{"formula": "AgIn2PSe2", "sg": "I-4m2", "xc": "r2SCAN+rVV10", "remark": "doubtful: the gap is so narrow that the bands may be inverted", "mean electron mass [m_e]": 0.05}
{"formula": "Sc2GaAlN4", "sg": "P4/mmm", "xc": "r²SCAN", "mean electron mass [m_e]": 0.31}
{"formula": "In2Al4P3Sb3", "sg": "P3m1", "xc": "r²SCAN", "mean electron mass [m_e]": 0.12}
{"formula": "Rb2GeTe3O12", "sg": "R-3m", "xc": "r²SCAN", "mean electron mass [m_e]": 0.30}
{"formula": "TlZnPdF6", "sg": "Imma", "xc": "r²SCAN", "mean electron mass [m_e]": 8.00}
{"formula": "In4Al2PAs5", "sg": "P3m1", "xc": "r2SCAN+rVV10", "mean electron mass [m_e]": 0.07}
{"formula": "Sr4Sn4O11", "sg": "Pm", "xc": "r²SCAN", "mean electron mass [m_e]": 0.36}
{"formula": "WSTe", "sg": "R3m", "case": "ultrathin sheet, 1 layer", "xc": "PBEsol+D3(BJ)+SOC", "mean electron mass [m_e]": 0.67}
{"formula": "SrCaS2", "sg": "R-3m", "xc": "GGA-PBEsol", "mean electron mass [m_e]": 0.40}
{"formula": "Na3Sr2EuBiP2", "sg": "Amm2", "xc": "r2SCAN+rVV10", "mean electron mass [m_e]": 0.23}
{"formula": "Ga2BP3", "sg": "P3m1", "xc": "MS2", "mean electron mass [m_e]": 0.37}
{"formula": "Li3NbS3Se", "sg": "R3m", "xc": "r²SCAN", "mean electron mass [m_e]": 1.83}
{"formula": "Bi3SbTe4I4", "sg": "P3m1", "xc": "r2SCAN+D3(BJ)", "mean electron mass [m_e]": 0.36}
{"formula": "Mg4SO3", "sg": "Amm2", "xc": "GGA-PBEsol", "mean electron mass [m_e]": 0.31}
{"formula": "Cd2Mg3S3Se2", "sg": "Imm2", "case": "-1.6% biaxial strain in the (010) plane", "xc": "optB88-vdW", "mean electron mass [m_e]": 0.19}
{"formula": "PbSc2GeO6", "sg": "R3", "xc": "HISS", "mean electron mass [m_e]": 0.82}